Simulation summary

C [Fd-3m], interstitial Ni by r²SCAN with HSE06 band edges (remark: further charges may be stable) => luminescence peak if a centre of charge +1 captures an electron radiatively 3.94 eV